Q: What does r2SCAN+rVV10 give for amorphous Ge31Si13In12Se44 (remark: a learned potential made the glass)?
A: The vibrational entropy at 300 K is 4.62 k_B per atom and the ZPE is 30.3 meV per atom.

Q: What does r2SCAN, harmonic give for orthorhombic NbAu in Pmmn?
A: The ratio of upper to lower edge energy of the lowest-energy phonon gap with the r2SCAN meta-GGA (taken as 1 if gapless) is 1, the zero-point energy (r2SCAN) is 24.4 meV per atom and the r²SCAN-calculated S_vib at 298 K is 77.4 J/(mol K).